Simulation summary

Within r²SCAN, Ta5TiC3 (#12) is found to have a net spin moment of 0.00 μB/atom.
Ag2Ba2SeS2 (#12) was studied in r²SCAN+rVV10 and r²SCAN, where its effective LO phonon energy ħω_LO equals 26 meV.
La2Pd2In (P4/mbm) was studied in r²SCAN, where its ΔSC equals 0.22 meV, its relative width of the superconducting gap distribution equals 42 %, its London length λL equals 72 nm, its superconducting coherence length equals 240 nm, its γ (with electron-phonon mass enhancement) equals 13 mJ/(K² mol of formula units) and its DOS at EF summed over both spin channels equals 0.71 per eV per atom.
Au5Er2F21 (#2) was studied in r²SCAN (remark: 4f levels left out), where its distance to the convex hull equals 0.0 meV/atom, its crystallographic density Dx equals 6.95 g/cm^3 and its SOC-corrected formation energy equals -2.148 eV per atom.
Within r²SCAN, AlGa2Ti4Ge5 (#119) is found to have a number of 3d electrons per titanium atom in filled states of 3.0, a normalized first moment of the occupied Ti 3d projected density of states about EF of -1.68 eV, a number of 4s electrons per gallium atom in filled states of 1.1, a normalized first moment of the occupied Ga 4s projected density of states about EF of -6.50 eV, a number of 4p electrons per gallium atom in filled states of 2.2 and a normalized first moment of the occupied Ga 4p projected density of states about EF of -3.72 eV.
Within r²SCAN+U, Fe2Cs3F9 (#194) (calculated at 300 K) is found to have a κ_lat (a axis) of 0.82 W m-1 K-1, a LTC along the b-axis of 0.82 W m-1 K-1 and a κ_lat (c axis) of 1.0 W m-1 K-1.
Within r²SCAN+rVV10 with HSE06 band edges, a Sr(Rb) center in AuRbBr4 (#14) (at the chemical potentials of the host's decomposition phases) (remark: further charges may be stable) is found to have a formation energy with the Fermi level at midgap of 0.38 eV.
Within r²SCAN, GaAgSiS4 (#82) (calculated at 300 K) is found to have an a-axis κph within one 100 nm crystallite of 1.5 W m-1 K-1, a κL along b in a single 100 nm grain of 1.5 W m-1 K-1 and a lattice thermal conductivity along the c axis within a single 100 nm grain of 1.7 W m-1 K-1.
As measured, YScO3 (phase not stated) has a band gap of 5.8 eV (film, co-sputtered on Ge). YScO3 (Imma) was studied in HSE06, where its calculated minimum direct band gap equals 5.22 eV and its bandgap calculated with spin–orbit coupling (SOC) equals 5.22 eV.
Within r²SCAN, ordered In0.5Ga0.5Bi (#122) (under biaxial strain of +1.2% in the (001) plane) is found to have a volume per atom of 35.5 A^3/atom.
Within r²SCAN, CuSc3Se (#12) is found to have a formation energy from the elements of -0.78 eV per atom.
Al2RaSi2O8 (#147) was studied in r²SCAN, where its effective hole mass parallel to the ab plane equals 18 m0 and its c-axis hole effective mass equals 2.5 m0.